Calculated properties

At the r2SCAN+rVV10 level, SrBa5Te6 [C2/m, no. 12] (at T = 600 K) shows a lattice thermal conductivity within one 100 nm grain (a) of 2.3 W/(m K), a lattice thermal conductivity within one 100 nm grain (b) of 2.1 W/(m K) and a lattice thermal conductivity within one 100 nm grain (c) of 2.2 W/(m K).